Simulation summary

Within r2SCAN with HSE06 band edges, Cu on Zn's site in Li2ZnSnSe4 (Pc) is found to have a ZPL energy for electron capture by the 0 charge state of 1.44 eV, a reorganisation energy λ for electron capture by a centre of charge 0 of 0.22 eV, a mean phonon energy of the q → q − 1 electron-capture transition with q = 0 of 29 meV, a Huang–Rhys factor S (lower bound, electron capture, q = 0) of 7.5, a classical barrier for electron capture by multiphonon emission at a center of charge 0 of 1.70 eV and a free-to-bound emission peak (radiative electron capture, initial q = 0) of 1.22 eV.
Within DD-RSH-CAM, tin-site barium (Ba_Sn) in cassiterite (stannic oxide) (remark: further charges may be stable) is found to have a ZPL energy for electron capture by the 0 charge state of 2.21 eV, a reorganisation energy λ for electron capture by a centre of charge 0 of 1.21 eV, a mean phonon energy of the q → q − 1 electron-capture transition with q = 0 of 60 meV, a Huang–Rhys factor S (lower bound, electron capture, q = 0) of 20.3, a classical barrier for electron capture by multiphonon emission at a center of charge 0 of 0.21 eV and a free-to-bound emission peak (radiative electron capture, initial q = 0) of 1.00 eV.
Boron-site beryllium (Be_B) in trigonal SnB2O3F2 (#157) was studied in r2SCAN+rVV10 with HSE06 band edges (remark: further charges may be stable), where its ZPL energy for electron capture by the 0 charge state equals 4.41 eV, its reorganisation energy λ for electron capture by a centre of charge 0 equals 1.17 eV, its mean phonon energy of the q → q − 1 electron-capture transition with q = 0 equals 81 meV, its Huang–Rhys factor S (lower bound, electron capture, q = 0) equals 14.4, its classical barrier for electron capture by multiphonon emission at a center of charge 0 equals 2.25 eV and its free-to-bound emission peak (radiative electron capture, initial q = 0) equals 3.24 eV.
N on Se's site in Mg4Se3S (Pmn21) (site 4b at 0.25 0.33 0.12) was studied in r2SCAN+rVV10 with HSE06 band edges, where its ZPL energy for electron capture by the 0 charge state equals 3.05 eV and its reorganisation energy λ for electron capture by a centre of charge 0 equals 2.53 eV.
A vacancy on the silver sublattice (V_Ag) in monoclinic Ag2TeO3 (silver tellurite) (#14) (4e Wyckoff site, (x, y, z) = (0.26, 0.75, 0.89)) was studied in r2SCAN with HSE06 band edges (remark: further charges may be stable), where its ZPL energy for electron capture by the 0 charge state equals 2.50 eV, its reorganisation energy λ for electron capture by a centre of charge 0 equals 0.80 eV, its mean phonon energy of the q → q − 1 electron-capture transition with q = 0 equals 38 meV, its classical barrier for electron capture by multiphonon emission at a center of charge 0 equals 0.90 eV, its free-to-bound emission peak (radiative electron capture, initial q = 0) equals 1.70 eV and its full width at half maximum of the emission band at 300 K for electron capture at charge 0 equals 0.52 eV.
Within r2SCAN with HSE06 band edges, interstitial hydrogen (H_i) in rhombohedral Li2ScIO6 (#146) is found to have a ZPL (h⁺ capture at q = -1) of 3.18 eV, a lattice relaxation energy for hole capture by the -1 charge state of 1.04 eV, a peak emission energy E_em for hole capture at charge -1 (if radiative) of 2.14 eV and a PL FWHM (300 K, hole capture, initial charge -1) of 0.70 eV.
Within r2SCAN with HSE06 band edges, titanium-site cobalt (Co_Ti) in triclinic Ca4TiN4 (#2) is found to have a ZPL (h⁺ capture at q = -1) of 1.70 eV, a lattice relaxation energy for hole capture by the -1 charge state of 0.46 eV, a mean phonon energy ħω for hole capture at q = -1 of 57 meV, a lower bound on the Huang–Rhys factor S for hole capture in charge state -1 of 8.1, a classical energy barrier for hole capture by multiphonon emission at charge -1 of 0.84 eV and a peak emission energy E_em for hole capture at charge -1 (if radiative) of 1.24 eV.
A copper-on-yttrium antisite defect (Cu_Y) in hexagonal Y3CuSiS7 (#173) was studied in r2SCAN with HSE06 band edges, where its ZPL energy for electron capture by the -1 charge state equals 1.38 eV, its reorganisation energy λ for electron capture by a centre of charge -1 equals 0.43 eV and its full width at half maximum of the emission band at 300 K for electron capture at charge -1 equals 0.36 eV.
Within r2SCAN with HSE06 band edges, oxygen-site chlorine (Cl_O) in monoclinic CaTe2O5 (#14) (4e Wyckoff site, (x, y, z) = (0.48, 0.61, 0.09)) is found to have a ZPL (h⁺ capture at q = 0) of 2.59 eV, a lattice relaxation energy for hole capture by the 0 charge state of 1.20 eV, a mean phonon energy ħω for hole capture at q = 0 of 44 meV, a lower bound on the Huang–Rhys factor S for hole capture in charge state 0 of 27.4, a classical energy barrier for hole capture by multiphonon emission at charge 0 of 0.40 eV and a peak emission energy E_em for hole capture at charge 0 (if radiative) of 1.39 eV.
Y vacancy in Y2WO6 (P212121) (site 4a at 0.02 0.1 0.47) was studied in r2SCAN with HSE06 band edges, where its ZPL energy for electron capture by the -2 charge state equals 2.87 eV, its reorganisation energy λ for electron capture by a centre of charge -2 equals 1.35 eV, its mean phonon energy of the q → q − 1 electron-capture transition with q = -2 equals 55 meV, its Huang–Rhys factor S (lower bound, electron capture, q = -2) equals 24.6, its classical barrier for electron capture by multiphonon emission at a center of charge -2 equals 0.43 eV and its free-to-bound emission peak (radiative electron capture, initial q = -2) equals 1.52 eV.
A native sulfur interstitial (S_i) in orthorhombic BaAl4S7 (#31) was studied in r2SCAN with HSE06 band edges, where its ZPL (h⁺ capture at q = -2) equals 2.47 eV, its lattice relaxation energy for hole capture by the -2 charge state equals 1.03 eV, its peak emission energy E_em for hole capture at charge -2 (if radiative) equals 1.44 eV and its PL FWHM (300 K, hole capture, initial charge -2) equals 0.56 eV.
Within r2SCAN with HSE06 band edges, zinc-site lithium (Li_Zn) in rhombohedral Zn3GaAlSe6 (#146) (remark: further charges may be stable) is found to have a ZPL energy for electron capture by the 0 charge state of 1.75 eV, a reorganisation energy λ for electron capture by a centre of charge 0 of 0.45 eV, a mean phonon energy of the q → q − 1 electron-capture transition with q = 0 of 25 meV, a Huang–Rhys factor S (lower bound, electron capture, q = 0) of 17.7, a classical barrier for electron capture by multiphonon emission at a center of charge 0 of 0.94 eV and a free-to-bound emission peak (radiative electron capture, initial q = 0) of 1.30 eV.
Within r2SCAN with HSE06 band edges, a germanium-on-copper antisite defect (Ge_Cu) in stannite Cu2HgGeS4 (#121) (remark: further charges may be stable) is found to have a ZPL energy for electron capture by the +2 charge state of 0.75 eV, a reorganisation energy λ for electron capture by a centre of charge +2 of 0.34 eV, a mean phonon energy of the q → q − 1 electron-capture transition with q = +2 of 32 meV, a Huang–Rhys factor S (lower bound, electron capture, q = +2) of 10.5, a classical barrier for electron capture by multiphonon emission at a center of charge +2 of 0.13 eV and a free-to-bound emission peak (radiative electron capture, initial q = +2) of 0.41 eV.
Mg on Al's site in Al4SiO8 (C2/m) (site 4i at 0.24 0 0.64) was studied in r2SCAN with HSE06 band edges (remark: further charges may be stable), where its ZPL energy for electron capture by the 0 charge state equals 4.99 eV, its reorganisation energy λ for electron capture by a centre of charge 0 equals 1.35 eV, its mean phonon energy of the q → q − 1 electron-capture transition with q = 0 equals 83 meV, its Huang–Rhys factor S (lower bound, electron capture, q = 0) equals 16.3, its classical barrier for electron capture by multiphonon emission at a center of charge 0 equals 2.44 eV and its free-to-bound emission peak (radiative electron capture, initial q = 0) equals 3.64 eV.
Oxygen-site nitrogen (N_O) in monoclinic Bi2Te2O5(TeO3)2 (4e Wyckoff site, (x, y, z) = (0.37, 0.52, 0.04)) was studied in r2SCAN with HSE06 band edges, where its ZPL energy for electron capture by the 0 charge state equals 2.99 eV, its reorganisation energy λ for electron capture by a centre of charge 0 equals 1.16 eV, its mean phonon energy of the q → q − 1 electron-capture transition with q = 0 equals 41 meV, its Huang–Rhys factor S (lower bound, electron capture, q = 0) equals 28.0, its classical barrier for electron capture by multiphonon emission at a center of charge 0 equals 0.72 eV and its free-to-bound emission peak (radiative electron capture, initial q = 0) equals 1.83 eV.
A vacancy on the neodymium sublattice (V_Nd) in monoclinic NdCuS2 (#14) was studied in r2SCAN with HSE06 band edges, where its ZPL energy for electron capture by the -1 charge state equals 1.18 eV and its classical barrier for electron capture by multiphonon emission at a center of charge -1 equals 0.09 eV.